Simulation summary

Crystal; Symmetry; System; Theory; Result
monoclinic Ca2V(PO4)(P2O7); P21/c; -; r2SCAN+U; bulk modulus B0 87 GPa
orthorhombic Li2CdGeO4; Pmn21; -; r2SCAN meta-GGA; "mass density 4.69 g/cm^3; energy relative to competing phases -17 meV per atom; cohesive energy Ec 4.35 eV per atom"
CuGaS1.792Se0.208; I-42d; random alloy; r2SCAN meta-GGA; "alloy mixing energy E_mix 3.0 meV per atom; solid-solution interaction parameter W 0.065 eV per shared site; mass density 4.55 g/cm^3; excess volume relative to Vegard's law 0.0 %"
tetragonal LiCoAs; P4/nmm; -; r2SCAN meta-GGA; "abs. cross section per particle volume (small sphere in water, 400–700 nm) 18 μm²/μm³; abs. cross section per particle volume (small sphere in water, 700–1350 nm) 8.4 μm²/μm³"